First-principles data

formula	space group	functional	unit cell volume (hexagonal axes, Z = 3) [Å³]
Al7As4Sb3	R3m	DFT-r2SCAN	1076